LaGaTe2 [P2_1/m] / r²SCAN+rVV10 / electron effective mass: 0.43 m₀
C10H14O4 [C2] / r²SCAN+rVV10 / electron effective mass: 5.30 m₀
TaOBrCl2 [C2/m] / r²SCAN+rVV10 / electron effective mass: 2.00 m₀
NaNiInCl6 [P-31c] / r²SCAN+U / electron effective mass: 32.00 m₀
C8H18N4O6 [P21/c] / r²SCAN+rVV10 / electron effective mass: 5.10 m₀
CuAgN2C2O2 [P-1], ordered P-1 structure with 100% unlike-atom pairs / rev-vdW-DF2 / electron effective mass: 1.50 m₀
CsAgZrSe2S [P2_1/m] / r²SCAN+rVV10 / electron effective mass: 0.89 m₀
CaBi2O6 [P-31m] / r2SCAN meta-GGA / electron effective mass: 0.40 m₀
RbAlSe2O8 [P-3m1], 4 GPa / mBJ / electron effective mass: 0.60 m₀
BaSr3Ge2 [Pmc2_1] / r2SCAN meta-GGA / electron effective mass: 0.23 m₀
NaLiZn2F8 [C2/m] / r2SCAN meta-GGA / electron effective mass: 8.70 m₀
Cr2BrCl3 [Pm] / r²SCAN+U+rVV10 / electron effective mass: 1.90 m₀
NaLiMgZrSe4 [P2/m], -0.5% uniaxial strain along [100] / SCAN / electron effective mass: 0.49 m₀
LiLuPdSn [F-43m] / SG4 / electron effective mass: 0.52 m₀
C3H20N4O10 [Fmm2], 2 GPa / HSE06+D3(BJ) / electron effective mass: 0.65 m₀
SrTiH5 [Pnma] / r2SCAN meta-GGA / electron effective mass: 6.50 m₀
Cs2PBr5 [I4mm] / r²SCAN+rVV10 / electron effective mass: 0.70 m₀
K2PuSbTe4 [P2/m] / r²SCAN+rVV10 / electron effective mass: 8.90 m₀
C9H7ClN2 [P-1] / r²SCAN+rVV10 / electron effective mass: 4.70 m₀
ZrGeSiN4 [Imma] / r2SCAN meta-GGA / electron effective mass: 0.41 m₀
Ca3In3Si2TaO14 [P321] / r2SCAN meta-GGA / electron effective mass: 0.52 m₀
Y2Te4SO14 [P-1] / r2SCAN meta-GGA / electron effective mass: 2.40 m₀
CaMgZr2O6 [Pmn2_1] / DFT (PBEsol) / electron effective mass: 1.15 m₀
C10H11ClN2O2S [P-1] / r²SCAN+rVV10 / electron effective mass: 12.00 m₀